Computed values

r2SCAN+rVV10 with HSE06 band edges run on DyTlSe2 (R-3m), point defect Tl_Se, in the growth that favours it most (remark: further charges may be stable) finished: formation energy with Fermi level at valence band top (charge +3) = 1.71 eV, formation energy with Fermi level at valence band top (charge +2) = 1.85 eV, formation energy with Fermi level at valence band top (charge +1) = 2.15 eV, formation energy with Fermi level at valence band top (charge 0) = 2.61 eV, formation energy with Fermi level at valence band top (charge -1) = 3.56 eV, formation energy with Fermi level at valence band top (charge -2) = 4.60 eV
r2SCAN with HSE06 band edges run on diamond-cubic Ge, point defect v_Ge, in the growth that favours it most (remark: In silicon so small a cell misses the pairing of the vacancy's bonds, so +1 comes out stable, which it isn't, and in r2SCAN the levels were 0.4 eV off) finished: formation energy with Fermi level at valence band top (charge 0) = 3.03 eV, formation energy with Fermi level at valence band top (charge -1) = 3.17 eV, formation energy with Fermi level at valence band top (charge -2) = 3.48 eV, formation energy with Fermi level at valence band top (charge -3) = 3.90 eV, formation energy with Fermi level at valence band top (charge -4) = 4.79 eV
r2SCAN+rVV10 with HSE06 band edges run on rock-salt PbS, point defect Bi_Pb, in the growth that favours it most (remark: further charges may be stable) finished: formation energy with Fermi level at valence band top (charge +1) = -0.39 eV, formation energy with Fermi level at valence band top (charge 0) = 0.41 eV
r2SCAN+rVV10 with HSE06 band edges run on AlCdCuTe3 (Cm), point defect Si_Al, in the growth that favours it most (remark: further charges may be stable) finished: formation energy with Fermi level at valence band top (charge +1) = 0.21 eV, formation energy with Fermi level at valence band top (charge 0) = 1.16 eV, formation energy with Fermi level at valence band top (charge -1) = 2.09 eV, formation energy with Fermi level at valence band top (charge -2) = 4.29 eV
r2SCAN with HSE06 band edges run on MgCaSe2 (R-3m), point defect Br_Se, in the growth that favours it most finished: formation energy with Fermi level at valence band top (charge +1) = -1.89 eV, formation energy with Fermi level at valence band top (charge 0) = 1.45 eV
r2SCAN with HSE06 band edges run on In2TeO6 (P321), point defect C_O, site 6g at 0.09 0.21 0.22, in the growth that favours it most (remark: further charges may be stable) finished: formation energy with Fermi level at valence band top (charge +4) = -4.81 eV, formation energy with Fermi level at valence band top (charge 0) = 5.67 eV
r2SCAN with HSE06 band edges run on PdCuSbS3 (P2_12_12_1), point defect Pd_Sb, in the growth that favours it most (remark: further charges may be stable) finished: formation energy with Fermi level at valence band top (charge +1) = 1.72 eV, formation energy with Fermi level at valence band top (charge -1) = 1.71 eV, formation energy with Fermi level at valence band top (charge -2) = 3.26 eV, formation energy with Fermi level at valence band top (charge -3) = 4.93 eV
r2SCAN with HSE06 band edges run on NaPO3 (P-1), point defect C_O, site 2i at 0.13 0.91 0.24, in the growth that favours it most finished: formation energy with Fermi level at valence band top (charge +1) = 1.70 eV, formation energy with Fermi level at valence band top (charge 0) = 3.76 eV, formation energy with Fermi level at valence band top (charge -1) = 7.53 eV, formation energy with Fermi level at valence band top (charge -2) = 13.10 eV
r2SCAN with HSE06 band edges run on Aurivillius-phase W2Bi2O9 (Pbcn), point defect H_i, in the growth that favours it most finished: formation energy with Fermi level at valence band top (charge +1) = -1.91 eV, formation energy with Fermi level at valence band top (charge -1) = 4.66 eV
r2SCAN with HSE06 band edges run on MgSrB2O5 (P2_1/c), point defect Be_B, site 4e at 0.18 0.09 0.43, in the growth that favours it most finished: formation energy with Fermi level at valence band top (charge +1) = 1.80 eV, formation energy with Fermi level at valence band top (charge 0) = 2.74 eV, formation energy with Fermi level at valence band top (charge -1) = 4.37 eV
r2SCAN with HSE06 band edges run on NbAlSr4O8 (P2_1/c), point defect v_Sr, site 4e at 0.36 0.72 0.79, in the growth that favours it most (remark: further charges may be stable) finished: formation energy with Fermi level at valence band top (charge +2) = 2.17 eV, formation energy with Fermi level at valence band top (charge 0) = 3.71 eV, formation energy with Fermi level at valence band top (charge -1) = 4.45 eV, formation energy with Fermi level at valence band top (charge -2) = 5.75 eV
r2SCAN with HSE06 band edges run on RbPt2S3 (R-3m), F on S's site, in the growth that favours it most finished: formation energy with Fermi level at valence band top (charge +1) = 1.30 eV, formation energy with Fermi level at valence band top (charge 0) = 2.35 eV, formation energy with Fermi level at valence band top (charge -1) = 4.02 eV
r2SCAN with HSE06 band edges run on Ga2Y4O9 (P2_1/c), point defect Ga_Y, site 4e at 0.27 0.1 0.8, in the growth that favours it most (remark: further charges may be stable) finished: formation energy with Fermi level at valence band top (charge 0) = 1.29 eV
r2SCAN with HSE06 band edges run on Zn2SrO3 (Immm), point defect Co_Zn, in the growth that favours it most (remark: further charges may be stable) finished: formation energy with Fermi level at valence band top (charge +1) = -1.42 eV, formation energy with Fermi level at valence band top (charge -1) = 3.55 eV
r2SCAN with HSE06 band edges run on Cd3BeS4 (I-42m), interstitial S, in the growth that favours it most finished: formation energy with Fermi level at valence band top (charge +3) = 1.31 eV, formation energy with Fermi level at valence band top (charge +2) = 0.82 eV, formation energy with Fermi level at valence band top (charge +1) = 0.95 eV, formation energy with Fermi level at valence band top (charge 0) = 1.60 eV, formation energy with Fermi level at valence band top (charge -2) = 7.29 eV
r2SCAN with HSE06 band edges run on MgTi2O10P2 (P2_1/c), point defect O_i, in the growth that favours it most finished: formation energy with Fermi level at valence band top (charge +1) = 0.68 eV, formation energy with Fermi level at valence band top (charge 0) = 2.64 eV, formation energy with Fermi level at valence band top (charge -1) = 6.60 eV, formation energy with Fermi level at valence band top (charge -2) = 9.03 eV
r2SCAN+rVV10 with HSE06 band edges run on pyrite-type MgTe2, point defect Br_Te, in the growth that favours it most finished: formation energy with Fermi level at valence band top (charge +1) = 0.99 eV, formation energy with Fermi level at valence band top (charge 0) = 1.16 eV, formation energy with Fermi level at valence band top (charge -1) = 2.10 eV
r2SCAN+rVV10 with HSE06 band edges run on kesterite SnZnCuAgSe4, point defect Sr_Ag, in the growth that favours it most finished: formation energy with Fermi level at valence band top (charge +1) = 1.24 eV, formation energy with Fermi level at valence band top (charge 0) = 2.02 eV, formation energy with Fermi level at valence band top (charge -1) = 3.44 eV
r2SCAN+rVV10 with HSE06 band edges run on AlGaAg2Te4 (I-4), point defect Mg_Al, in the growth that favours it most finished: formation energy with Fermi level at valence band top (charge 0) = 0.88 eV, formation energy with Fermi level at valence band top (charge -1) = 0.93 eV
r2SCAN with HSE06 band edges run on chalcopyrite AgAlSe2 (I-42d), interstitial Ag, in the growth that favours it most finished: formation energy with Fermi level at valence band top (charge +1) = -0.02 eV, formation energy with Fermi level at valence band top (charge 0) = 2.25 eV, formation energy with Fermi level at valence band top (charge -1) = 4.77 eV
r2SCAN+rVV10 with HSE06 band edges run on anorpiment (As2S3), point defect Sn_As, site 2i at 0.06 0.14 0.33, in the growth that favours it most finished: formation energy with Fermi level at valence band top (charge +1) = 1.16 eV, formation energy with Fermi level at valence band top (charge 0) = 1.22 eV, formation energy with Fermi level at valence band top (charge -1) = 2.09 eV
r2SCAN with HSE06 band edges run on TbErAg2Se4 (Cmm2), Mg on Tb's site, in the growth that favours it most finished: formation energy with Fermi level at valence band top (charge 0) = 0.77 eV, formation energy with Fermi level at valence band top (charge -1) = 0.80 eV
r2SCAN+rVV10 with HSE06 band edges run on 1T-PtS2, point defect N_S, in the growth that favours it most finished: formation energy with Fermi level at valence band top (charge +1) = 4.44 eV, formation energy with Fermi level at valence band top (charge 0) = 3.75 eV, formation energy with Fermi level at valence band top (charge -1) = 4.57 eV
r2SCAN with HSE06 band edges run on Al2Ga2As2O9 (Pbam), point defect Ge_As, in the growth that favours it most finished: formation energy with Fermi level at valence band top (charge 0) = 1.69 eV, formation energy with Fermi level at valence band top (charge -1) = 3.82 eV
r2SCAN with HSE06 band edges run on Li2PtI6O18 (P3), point defect Mg_Li, site 1a at 0 0 0, in equilibrium with the phases into which the crystal would decompose finished: formation energy with Fermi level at valence band top (charge +1) = -1.43 eV, formation energy with Fermi level at valence band top (charge 0) = 0.88 eV, formation energy with Fermi level at valence band top (charge -1) = 3.74 eV
r2SCAN+rVV10 with HSE06 band edges run on KSb (P21/c), Ge on Sb's site, site 4e at 0.32 0.6 0.29, in the growth that favours it most finished: formation energy with Fermi level at valence band top (charge +1) = 0.38 eV, formation energy with Fermi level at valence band top (charge 0) = 0.50 eV, formation energy with Fermi level at valence band top (charge -1) = 1.30 eV
r2SCAN with HSE06 band edges run on stannite-type HgCu2GeS4, point defect H_i, in the growth that favours it most finished: formation energy with Fermi level at valence band top (charge +1) = 0.80 eV, formation energy with Fermi level at valence band top (charge 0) = 1.88 eV, formation energy with Fermi level at valence band top (charge -1) = 3.10 eV
r2SCAN+rVV10 with HSE06 band edges run on Ca2Sb2S5 (P21/c), La on Ca's site, site 4e at 0.33 0.23 0.17, in the growth that favours it most (remark: further charges may be stable) finished: formation energy with Fermi level at valence band top (charge +1) = -0.84 eV, formation energy with Fermi level at valence band top (charge -1) = 3.23 eV
r2SCAN+rVV10 with HSE06 band edges run on Sb2F7 (P2_1/m), point defect H_i, in the growth that favours it most finished: formation energy with Fermi level at valence band top (charge +1) = -1.66 eV, formation energy with Fermi level at valence band top (charge -1) = 4.53 eV
r2SCAN with HSE06 band edges run on tetragonal scheelite NbLuO4, point defect Lu_i, in the growth that favours it most finished: formation energy with Fermi level at valence band top (charge +3) = -5.58 eV, formation energy with Fermi level at valence band top (charge +2) = -2.13 eV, formation energy with Fermi level at valence band top (charge +1) = 1.61 eV
r2SCAN with HSE06 band edges run on Mg3BN3 (P4/mmm), point defect H_i, in the growth that favours it most (remark: further charges may be stable) finished: formation energy with Fermi level at valence band top (charge +1) = -0.22 eV, formation energy with Fermi level at valence band top (charge -1) = 1.77 eV
r2SCAN with HSE06 band edges run on AlGaCu2Se2S2 (C2), point defect Mn_Cu, site 2a at 0 0 0, in the growth that favours it most finished: formation energy with Fermi level at valence band top (charge -1) = 4.21 eV, formation energy with Fermi level at valence band top (charge -2) = 6.36 eV